Q: What does r2SCAN+rVV10 shifted to the HSE06 gap give for HgCuSeBr in No. 51?
A: The n_a(589 nm) is 3.30, the b-axis refractive index at 589 nm is 2.59 and the n (E ∥ c, λ = 589 nm) is 2.89.

Q: What does r2SCAN, quasi-harmonic to first order give for zirconium silicon sulfide in No. 129?
A: The r2SCAN-calculated average linear thermal expansivity at T = 300 K is 8.4 ppm/K, the mean linear CTE (300–1000 K, r2SCAN) is 9.2 ppm/K, the thermodynamic Gruneisen parameter γ_th at T = 300 K from the r2SCAN meta-GGA is 1.54, the constant-volume thermal pressure coefficient at 300 K from the r2SCAN functional is 3.28 MPa/K, the r2SCAN lattice thermal expansion coefficient (1/a)(da/dT) at 300 K is 7.6 ppm/K and the r2SCAN lattice thermal expansion coefficient (1/b)(db/dT) at 300 K is 7.6 ppm/K.

Task: estimate the vdW-DF-cx result for TiMoZrHfO₈ in No. 16 (+1.6% uniaxial strain along [010], other dimensions held).
Answer: max. atomic spin moment m_s 1.475 μB

Task: estimate the the study of adsorption in HSE06 (starting from r2SCAN's structures) result for the (101) surface of SrZrO3 in Pnma (slab: large) (remark: at this coverage).
Answer: DFT-HSE06 adsorption energy of atomic hydrogen 0.39 eV

Task: estimate the r2SCAN+U result for AgMo₃O₁₄P₂ in No. 11.
Answer: volume magnetization μ_0M 0.045 T

Q: What does r2SCAN give for LiGaSiO4 in R3?
A: The second-order elastic constant C15 is 0.6 GPa.

Q: What does HISS+SOC give for C₆H₆INO in No. 4?
A: The calculated minimum vertical band gap is 4.822 eV.

Task: estimate the BEEF-vdW result for GeZr₂O₆ in No. 8.
Answer: enthalpy of formation -2.73 eV atom⁻¹

Task: estimate the r2SCAN result for TaZr₃Hf₃N₈ in No. 166.
Answer: 450 nm reflectance 9 %, 550 nm reflectance 68 %, 633 nm reflectance 81 % and 650 nm reflectance 81 %

Q: What does r2SCAN+rVV10 give for AsS5F in P1?
A: The conduction-band effective mass at 5° from the a axis is 0.38 m_e, the m_e* at 8° from b is 0.96 m_e and the m_e* at 4° from the ab-plane normal is 2.2 m_e.

Task: estimate the r2SCAN result for a (101)-oriented surface of BeCdO₂ in No. 122 (a half-occupied layer of O termination above Cd, from the bulk band edges).
Answer: conduction band minimum below the vacuum level 3.70 eV

Q: What does r2SCAN give for ZnCa in No. 63?
A: The resistivity ρ_a at T = 300 K is 19 μΩ cm, the ρ_b(300 K) is 35 μΩ cm and the electrical resistivity along the c axis at 300 K is 11 μΩ cm.